DFT results

r2SCAN run on Al3Ni2Eu2 in #12, 151Eu Mössbauer spectrum finished: chemical isomer shift of europium with respect to EuF3 = -5.7 mm/s, europium nuclear quadrupole coupling e²Qq = -24.03 mm/s, Vzz at the Eu nucleus = -19.1 ×10²¹ V/m², Eu-site field-gradient asymmetry parameter = 0.72
r2SCAN run on TcSrBa2O6 in #14 finished: avg. Bader charge (Ba) = 1.59 e, avg. Bader charge (Sr) = 1.57 e, avg. Bader charge (Tc) = 2.56 e, avg. Bader charge (O) = -1.22 e
r2SCAN + SOC run on LiTbGe in P-62m (remark: The undoped crystal's own electrons and holes change the coefficient by 10 μV/K or more up to 10²⁰ per cm³ at 300 K, up to 10²⁰ at 600 K and up to 10²¹ at 900 K, and the second set's often at heavier doping and lower temperature too. Those values, of which some even have their sign reversed, hang on the overlap, and on giving electrons and holes the same relaxation time. r2SCAN can close a real gap. In the DFT code and without spin-orbit coupling, HSE06 gives these bands no gap) finished: S_undoped(300 K) with DOS scattering = -75 μV/K, S_undoped(600 K) with DOS scattering = -63 μV/K, S_undoped(900 K) with DOS scattering = -54 μV/K
r2SCAN run on AlCu2Ni5 in #139 (remark: metallic, and in good metals electrons carry most of the heat) finished: K/G = 2.37, speed of longitudinal sound waves = 6.00 km s⁻¹, vt = 3.12 km s⁻¹, average sound velocity = 3.49 km s⁻¹, Debye temp. = 468 K, κL,min = 1.4 W m⁻¹ K⁻¹
r2SCAN+rVV10 run on C12H14N4O4Zn in #15 finished: E_form = -0.33 eV atom⁻¹
r2SCAN run on Ta2Ni0.5Si0.5 in #140, random alloy finished: heat of mixing = -33.8 meV per atom, Ω (regular solution model) = -0.406 eV per shared site, density = 14.24 g/cc, (V − V_Vegard)/V_Vegard = 0.1 %
r2SCAN run on CuSc3Y3Te2 in #189 finished: DOS at the Fermi level = 1.07 per eV per atom
r2SCAN run on Ga2PSb in #8 (remark: without LO-TO splitting) finished: highest optical phonon frequency at Γ = 356 cm^-1